| formula | space group | method | result |
|---|---|---|---|
| Ba$_{3}$HfTi$_{2}$P$_{6}$ | #12 | DFT-HSE06 | conventional cell volume (Z = 2) 556.6 Å³; volume per atom 23.19 Å³ |
| ScPd$_{7}$Ge$_{2}$ | #139 | SevenNet-l3i5 (machine-learned potential) | unit cell volume (Z = 2) 333.1 Å³ |
| B1 praseodymium arsenide | - | DFT-PBEsol | unit cell volume 207.2 Å³; number of atoms in the cell 8 |
| CaHgIn$_{6}$ | #225 | DFT-r2SCAN | conventional cell volume (32 atoms) 827.2 Å³ |
| ZrMoO$_{5}$ | #139 | r2SCAN+rVV10 | cell volume V 394.5 Å³; number of formula units Z 4 |
| Pb$_{4}$S$_{3}$O$_{5}$ | #1 | DFT (LDA) | volume of the unit cell 209.2 Å³; number of formula units Z 1 |
| ScAl5N6 | P3m1 | DFT-PBEsol | volume of the unit cell (12 atoms) 132.6 Å³ |
| GeSiC | #164 | HSE12s | unit cell volume (Z = 2) 87.37 Å³ |
| Co$_{2}$NbGa | #225 | DFT-r2SCAN | volume of the unit cell (Z = 4) 207.8 Å³ |
| YB$_{2}$C$_{2}$ | #127 | DFT-PBE | volume of the conventional unit cell (10 atoms) 102.4 Å³ |
| TaMnNiAl | #216 | PET-OMat-S (machine-learned potential) | cell volume 214.2 Å³; number of formula units Z 4 |
| Ti$_{2}$CrCN$_{2}$ | #71 | DFT-r2SCAN | unit cell volume 113.6 Å³; number of formula units Z 2; volume per atom 9.469 Å³ |
| Cd3Hg2Zn2Te7 | R3m | Stillinger-Weber (force field) | unit-cell volume (hexagonal axes, 42 atoms) 1350 Å³ |
| CdHg$_{2}$S$_{2}$Se | #160 | DFT-r2SCAN | unit cell volume (hexagonal axes) 487.4 Å³; number of atoms in the cell 18; volume per atom 27.08 Å³ |
| Mg4NiSiH4 | C2/m | DFT-r2SCAN | volume of the conventional unit cell (40 atoms) 511.2 Å³ |
| WMo | #65 | DFT-PBE | volume of the unit cell 63.79 Å³; number of formula units Z 2 |
| gallium antimonate | #14 | HSE12s | unit cell volume 126.9 Å³; number of formula units Z 2 |
| HgZnO$_{2}$ | #166 | DFT-PBEsol | conventional cell volume (hexagonal axes) 160.0 Å³; number of atoms in the cell 12 |
| ScGaAl$_{3}$As$_{5}$ | #44 | DFT-PBEsol | volume of the unit cell 475.0 Å³; number of atoms in the cell 20 |
| Rh$_{6}$CuZn$_{5}$ | #71 | DFT-r2SCAN | cell volume V (24 atoms) 317.0 Å³; volume per atom 13.21 Å³ |
| GaB$_{2}$As$_{3}$ | #156 | DFT-PBEsol | cell volume V 197.0 Å³; number of formula units Z 2; volume per atom 16.42 Å³ |
| KRbNa$_{2}$Cd$_{2}$Te$_{4}$ | #21 | vdW-DF-cx | unit cell volume 672.2 Å³; number of atoms in the cell 20; volume per atom 33.61 Å³ |
| AgMg$_{2}$InS$_{4}$ | #8 | DFT-r2SCAN | unit cell volume 377.4 Å³; number of formula units Z 2 |
| SiGe | Pmma | DFT-PBEsol | unit cell volume 85.10 Å³; number of formula units Z 2 |